## Sr3P4 (Fdd2), C on P's site, site 16b at 0.08 0.5 1.0
r²SCAN+rVV10 with HSE06 band edges results
no. of unpaired e⁻ (charge +1): 0.00
no. of unpaired e⁻ (charge 0): 1
no. of unpaired e⁻ (charge -1): 0.00

## hexagonal Rb₂S₂ (No. 189), nitrogen substituting for sulfur, 2e site (0, 0, 0.32)
r²SCAN+rVV10 with HSE06 band edges results
no. of unpaired e⁻ (charge +1): 2
no. of unpaired e⁻ (charge 0): 1

## BaGa2Se4 (Cccm), Se vacancy, site 8l at 0.24 0.91 0
r²SCAN+rVV10 with HSE06 band edges results
no. of unpaired e⁻ (charge +2): 0.00
no. of unpaired e⁻ (charge +1): 1
no. of unpaired e⁻ (charge 0): 0.00
no. of unpaired e⁻ (charge -1): 1
no. of unpaired e⁻ (charge -2): 0.00

## chalcopyrite BeGeAs₂, arsenic on the germanium site
r²SCAN with HSE06 band edges results
no. of unpaired e⁻ (charge +1): 0.00
no. of unpaired e⁻ (charge 0): 1

## monoclinic Cu₂ZnSiSe₂S₂ (No. 5), sulfur vacancy
r²SCAN with HSE06 band edges results
remark: further charges may be stable
no. of unpaired e⁻ (charge 0): 0.00
no. of unpaired e⁻ (charge -1): 1
no. of unpaired e⁻ (charge -2): 0.00

## chalcopyrite AgAlSe2 (I-42d), Al vacancy
r²SCAN with HSE06 band edges results
no. of unpaired e⁻ (charge +2): 1
no. of unpaired e⁻ (charge 0): 3
no. of unpaired e⁻ (charge -2): 1
no. of unpaired e⁻ (charge -3): 0.00

## tetragonal LiCuO (No. 139), carbon substituting for oxygen
r²SCAN with HSE06 band edges results
no. of unpaired e⁻ (charge 0): 2
no. of unpaired e⁻ (charge -1): 1

## triclinic Sr₁₄Nb₆O₂₉ (No. 1), strontium vacancy, Wyckoff position 1a (0.62, 0.88, 0.24)
r²SCAN with HSE06 band edges results
remark: The perfect crystal gains by a distortion that a defect or a carrier set off in another calculation, so it is probably unstable at 0 K, and these numbers are for the undistorted form
no. of unpaired e⁻ (charge +2): 0.00
no. of unpaired e⁻ (charge +1): 1
no. of unpaired e⁻ (charge 0): 0.00
no. of unpaired e⁻ (charge -1): 1
no. of unpaired e⁻ (charge -2): 0.00

## BaAl2(P2O7)2 (P-1), C on O's site, site 2i at 0.23 0.64 0.98
r²SCAN with HSE06 band edges results
no. of unpaired e⁻ (charge +2): 0.00
no. of unpaired e⁻ (charge +1): 1
no. of unpaired e⁻ (charge 0): 0.00
no. of unpaired e⁻ (charge -1): 1
no. of unpaired e⁻ (charge -2): 0.00

## cubic Rb₂PtCl₆ (No. 225), sulfur substituting for chlorine
r²SCAN+rVV10 with HSE06 band edges results
no. of unpaired e⁻ (charge +1): 2
no. of unpaired e⁻ (charge 0): 1
no. of unpaired e⁻ (charge -1): 0.00

## cubic Sr₆SnO₈ (No. 225), tin vacancy
r²SCAN with HSE06 band edges results
no. of unpaired e⁻ (charge +3): 1
no. of unpaired e⁻ (charge +1): 1
no. of unpaired e⁻ (charge 0): 0.00
no. of unpaired e⁻ (charge -1): 1
no. of unpaired e⁻ (charge -2): 2
no. of unpaired e⁻ (charge -3): 1

## monoclinic Ba₂TiS₄ (No. 11), chromium substituting for titanium
r²SCAN+rVV10 with HSE06 band edges results
no. of unpaired e⁻ (charge +2): 0.00
no. of unpaired e⁻ (charge +1): 1
no. of unpaired e⁻ (charge 0): 2
no. of unpaired e⁻ (charge -1): 3
no. of unpaired e⁻ (charge -2): 4